Calculated properties

At the DFT (LDA) level, indium gallium aluminum oxide (In₂GaAlO₄) (P3̄m1) shows a cell volume (8 atoms) of 95.35 Å³.
According to DFT (r2SCAN), titanium molybdenum nitride (Ti₇MoN₈) (Fm3̄m) has a conventional cell volume (Z = 4) of 610.6 Å³.
According to DFT (r2SCAN), Sn₂SSe (R3̄m) has a unit-cell volume (hexagonal axes) of 310.2 Å³ and a number of atoms in the cell of 12.
At the DFT (PBEsol) level, yttrium ruthenium aluminum phosphide (YRu₃AlP) (P6̄m2) shows a unit cell volume of 95.17 Å³ and a number of atoms in the cell of 6.